Calculated properties

Crystal & Symmetry & Functional & Remark & Result \\
\hline
tetragonal La₈RhPt₅ & I-4 & DFT (r2SCAN) & - & convex hull distance ΔE_hull 5 meV atom⁻¹; atomisation energy per atom 5.72 eV/atom; density of states at the Fermi level 1.05 per eV per atom; band value of the electronic specific heat coefficient 34.7 mJ/(mol K²); crystal density 9.56 g/cm^3; SOC-corrected formation energy -1.031 eV/atom \\
cubic Ba₈Pd₄Sc₃O₁₈ & Pm-3m & DFT (r2SCAN) & - & convex hull distance ΔE_hull 11 meV atom⁻¹; atomisation energy per atom 5.43 eV/atom; density of states at the Fermi level 0.31 per eV per atom; band value of the electronic specific heat coefficient 24.1 mJ/(mol K²); crystal density 5.92 g/cm^3 \\
CaPtRhO6 & P-31c & DFT (r2SCAN) & - & convex hull distance ΔE_hull 80 meV atom⁻¹; atomisation energy per atom 4.60 eV/atom; density of states at the Fermi level 0.12 per eV per atom; band value of the electronic specific heat coefficient 2.61 mJ/(mol K²); crystal density 6.27 g/cm^3; SOC-corrected formation energy -1.254 eV/atom \\
tetragonal Fe₂Ni₅Ga & P4/mmm & r²SCAN, harmonic, at constant volume & - & r²SCAN-calculated harmonic lattice heat capacity Cv at 298 K 184.0 J/(mol K) \\
tetragonal BaCaGe & P4/nmm & DFT (r2SCAN) & - & vibrational entropy at 50 K 23.7 J/(mol K); vibrational entropy at 100 K 57.0 J/(mol K); vibrational entropy at 200 K 102.0 J/(mol K); vibrational entropy at 298 K 130.5 J/(mol K); vibrational entropy at 600 K 182.1 J/(mol K); vibrational entropy at 1000 K 219.9 J/(mol K) \\
hexagonal Gd₃AlVS₇ & P6₃ & DFT (r2SCAN) & - & vibrational entropy at 50 K 35 J/(mol K); vibrational entropy at 100 K 109 J/(mol K); vibrational entropy at 200 K 248 J/(mol K); vibrational entropy at 298 K 352 J/(mol K); vibrational entropy at 600 K 548 J/(mol K); vibrational entropy at 1000 K 698 J/(mol K) \\
TiNb2Ga4 & I4/mmm & DFT (r2SCAN) & - & convex hull distance ΔE_hull 88 meV atom⁻¹; atomisation energy per atom 4.49 eV/atom; density of states at the Fermi level 0.22 per eV per atom; band value of the electronic specific heat coefficient 3.57 mJ/(mol K²); crystal density 7.31 g/cm^3 \\
TaIrNiZn & I-4m2 & PBEsol+DMFT & - & Sommerfeld coefficient γ 1.984 mJ/(mol K²) \\
MgMn2B2 & I4/mmm & PBEsol+DMFT & - & Sommerfeld coefficient γ 27.200 mJ/(mol K²) \\
tetragonal Cu₂AuGa & P4/mmm & DFT (r2SCAN) & - & convex hull distance ΔE_hull 31 meV atom⁻¹; atomisation energy per atom 3.60 eV/atom; density of states at the Fermi level 0.28 per eV per atom; band value of the electronic specific heat coefficient 2.68 mJ/(mol K²); crystal density 11.82 g/cm^3; SOC-corrected formation energy -0.102 eV/atom \\
amorphous In52Zn48 oxide & - & r²SCAN+rVV10 & a learned potential made the glass & S_vib at T = 300 K 2.79 k_B per atom; zero-point energy per atom 58.1 meV atom⁻¹ \\
tetragonal Y₂RuAl & P4/mmm & DFT (r2SCAN) & - & convex hull distance ΔE_hull 88 meV atom⁻¹; atomisation energy per atom 4.96 eV/atom; density of states at the Fermi level 0.47 per eV per atom; band value of the electronic specific heat coefficient 4.40 mJ/(mol K²); crystal density 5.86 g/cm^3 \\